Ti2Mn2VNiAl2 (space group P-4m2, tetragonal) by DFT-PBEsol (remark: doubtful) => unit-cell volume (Z = 1) 104.5 Å³
Ba2SrCaTi4O12 (space group I4/mmm, tetragonal) by PET-OMat-S (machine-learned potential) => unit-cell volume 502.5 Å³, number of formula units Z 2, volume per atom 12.56 Å³
Ag2SiSe3 (space group Cmc21) by DFT-PBEsol => unit-cell volume 573.9 Å³, number of formula units Z 4
Cu2MoBr6 (space group R-3, rhombohedral) by rVV10 => unit-cell volume (hexagonal axes) 705.2 Å³, number of formula units Z 3, volume per atom 26.12 Å³